Crystal & Space group & Functional & Result \\
\hline
tetragonal KBaPuO$_{4}$ & #107 & r²SCAN & unsigned on-site spin magnetic moment (Pu, w/ SOC) 2.54 μ_B \\
trigonal SrHgPaCl$_{6}$ & #163 & r2SCAN+rVV10 & unsigned on-site spin magnetic moment (Pa, w/ SOC) 0.86 μ_B; net spin moment with SOC 0.93 μB per formula unit \\
monoclinic K$_{2}$LiNpS$_{4}$ & #10 & r²SCAN & unsigned on-site spin magnetic moment (Np, w/ SOC) 2.18 μ_B; unsigned on-site spin magnetic moment (S, w/ SOC) 0.10 μ_B \\
rhombohedral CaCd$_{2}$NpO$_{6}$ & #146 & r2SCAN+U & unsigned on-site spin magnetic moment (Np, w/ SOC) 1.00 μ_B; net spin moment with SOC 0.95 μB per formula unit \\